First-principles data

DFT (PBEsol) run on double perovskite Sr2AlTaO6 (Fm-3m) finished: unit cell volume = 472.2 Å³, number of formula units Z = 4, volume per atom = 11.80 Å³
r²SCAN+D3(BJ) run on monoclinic Hf₂ZrS₄TeSe (No. 8) finished: unit cell volume = 450.3 Å³, number of formula units Z = 2
r2SCAN meta-GGA run on tetragonal La₅Zn₂Sn (No. 140) finished: unit cell volume = 984.5 Å³, number of atoms in the cell = 32, volume per atom = 30.77 Å³
DFT (PBEsol) run on monoclinic Hg₂Sn₂AsSb₃ (No. 5) finished: unit cell volume = 523.7 Å³, number of formula units Z = 2
r2SCAN meta-GGA run on Y4NiB14 (P4/mnc) finished: unit cell volume (38 atoms) = 391.4 Å³, volume per atom = 10.30 Å³
SCAN run on rhombohedral LiGaS₂ (No. 166) finished: unit cell volume (hexagonal axes) = 197.4 Å³, number of formula units Z = 3, volume per atom = 16.45 Å³
SevenNet-0 (machine-learned potential) run on monoclinic Ba₂Ti₂SnO₈ (No. 12) finished: unit cell volume = 404.9 Å³, number of formula units Z = 2
SevenNet-0+D3(BJ) (machine-learned potential) run on rhombohedral InScO₃ (No. 160) finished: unit cell volume (hexagonal axes) = 195.1 Å³, number of atoms in the cell = 15, volume per atom = 13.01 Å³